compound; space group; system; method; remark; VBM depth below vacuum (semi-local functional) [eV]; surface semi-local DFT electron affinity (EA) [eV]
Ge2Se3S; I212121; (101) surface; r²SCAN+rVV10; -; 5.78; 4.43
FeHfTe; F4̄3m; (1 1 0) surface plane; r²SCAN+rVV10; -; 3.84; 2.44
BaSiBO₄F; P2₁/c; (1 1 0) surface plane; r2SCAN; about 0.4 eV more on a face of like energy; 5.79; -0.26
Mg2ZrO4; Pbam; (111) surface; r2SCAN; -; 6.18; 1.80
Mg₃CdTe₃S; R3m; (112̄0) surface plane, against: water; r²SCAN+rVV10; -; 5.98; 3.74
chalcopyrite BeGeAs₂; -; (1 1 0) surface plane, atoms: as cut; r²SCAN+rVV10; -; 5.15; 4.27
Ba₃H₂Si₂O₆; R3̄m; (011̄5) surface plane, against: Si; r²SCAN+rVV10; -; 5.73; 0.87
CdAlSbTe; Pmn2₁; (0 1 0) surface plane; r²SCAN+rVV10; -; 4.97; 3.22
RbGaTe₂; I4̄2d; (1 1 0) surface plane; r²SCAN+rVV10; -; 4.70; 3.03
CuGa3As2Te2; P-4m2; (114) surface, against: water; r²SCAN+rVV10; -; 4.66; 4.11
orthorhombic BeSiN₂; Pna2₁; (1 0 0) surface plane, atoms: as cut; r2SCAN; -; 6.64; 0.84